Simulation summary

Q: What does MS0 give for Ca6Te2Se3 [C2/m]?
A: The volume is 31.0 Å³/atom.

Q: What does r2SCAN meta-GGA give for YSr2GeS5 [Cmc21, #36]?
A: The G-modulus is 25.7 GPa, the Young's modulus E is 65.0 GPa, the Poisson ratio (ν) is 0.27, the density is 3.74 g/cc, the K is 44.2 GPa and the Ranganathan–Ostoja-Starzewski anisotropy index is 0.90.